Simulation summary

formula & space group & theory & remark & result \\
\hline
Mn$_3$Se$_4$ & Fd$\bar{3}$m & r²SCAN & not the ground state & conventional cell volume (Z = 8) 1256 Å³ \\
RbCdYBr$_5$Cl & P1 & GGA-PBEsol & - & unit-cell volume 325.0 Å³; number of atoms in the cell 9 \\
Pt$_2$CoNiAl$_6$ & Pm & SG4 & - & unit-cell volume 146.6 Å³; number of atoms in the cell 10 \\
chalcopyrite MgSiN$_2$ & - & SOGGA & - & unit cell volume (Z = 4) 169.2 Å³ \\
ordered Hg$_{0.5}$Cd$_{0.5}$Se$_{0.25}$Te$_{0.75}$ & Amm2 & r²SCAN & - & conventional cell volume 540.7 Å³; number of atoms in the cell 16 \\
TiSiO$_4$ & P$\bar{3}$m1 & MACE-MPA-0 (machine-learned potential) & - & conventional cell volume (12 atoms) 246.9 Å³ \\
B2 TiRu & - & GGA-PBE & - & unit cell volume 29.24 Å³; number of formula units Z 1; volume per atom 14.62 Å³ \\
Zr$_2$CSi & Pmn2$_1$ & LDA & - & unit-cell volume (Z = 2) 119.0 Å³; volume per atom 14.87 Å³ \\
CoF$_4$ & R$\bar{3}$ & r²SCAN+U & - & unit cell volume (hexagonal axes) 530.1 Å³; number of atoms in the cell 45; volume per atom 11.78 Å³ \\
BP & P6$_3$/mmc & r²SCAN+rVV10 & - & unit cell volume 64.60 Å³; number of atoms in the cell 4; volume per atom 16.15 Å³ \\
K$_3$As$_7$ & Cmc2$_1$ & r²SCAN & - & cell volume (40 atoms) 1380 Å³; volume per atom 34.51 Å³ \\
ReCrS$_4$ & P$\bar{6}$m2 & rVV10 & - & volume of the unit cell (6 atoms) 103.5 Å³ \\
AmCl$_3$ & P6$_3$/m & GGA-PBEsol & - & unit cell volume 191.9 Å³; number of atoms in the cell 8 \\
ZrTa$_2$C$_3$ & P$\bar{3}$m1 & GGA-PBEsol & - & unit cell volume (Z = 1) 68.86 Å³ \\
Nb$_5$B$_2$As & I4/mcm & r²SCAN & - & unit cell volume 457.6 Å³; number of atoms in the cell 32 \\
TiMnFe$_4$Si$_2$ & P4/mmm & r²SCAN & - & unit cell volume (Z = 1) 87.84 Å³ \\
Li$_2$MnGa & F$\bar{4}$3m & r²SCAN & - & unit-cell volume (Z = 4) 238.9 Å³ \\
Ga$_6$AlN$_2$P$_5$ & Cm & GGA-PBEsol & - & volume of the conventional unit cell 481.6 Å³; number of atoms in the cell 28 \\
CoPt2AgAl4 & Pmmm & GGA-PBEsol & - & volume of the conventional unit cell (Z = 1) 111.6 Å³ \\
CaLaNd2Te4 & P4/mmm & r²SCAN & - & conventional cell volume 262.1 Å³; number of atoms in the cell 8; volume per atom 32.76 Å³ \\
In$_2$Ga$_3$Al$_3$N$_8$ & Pm & PET-OMat-S (machine-learned potential) & - & unit cell volume 197.1 Å³; number of formula units Z 1 \\
Ti2Rh & I4/mmm & AM05 & - & volume of the unit cell 88.87 Å³; number of atoms in the cell 6 \\
FeCo9 & P-6m2 & GGA-PBE & - & conventional cell volume (Z = 1) 108.9 Å³; volume per atom 10.89 Å³ \\
Ca3NP & P63/mmc & r²SCAN50 & - & unit cell volume (Z = 2) 212.1 Å³ \\